{"compound": "a-HfO2–Lu2O3–Al2O3 (85.7 mol% HfO2, 9.1 mol% Lu2O3, 5.1 mol% Al2O3)", "method": "DFT-r2SCAN", "remark": "a learned potential made the glass", "static relative permittivity": 18.6}
{"compound": "a-Si0.83Zr0.17O0.35N1.1", "method": "DFT-r2SCAN", "remark": "a learned potential made the glass", "static relative permittivity": 10.042}
{"compound": "amorphous Ti51Al25La24 oxide", "method": "DFT-r2SCAN", "remark": "a learned potential made the glass", "static relative permittivity": 20.803}
{"compound": "amorphous Hf49La33Mg18 oxide", "method": "DFT-r2SCAN", "remark": "a learned potential made the glass", "static relative permittivity": 21.055}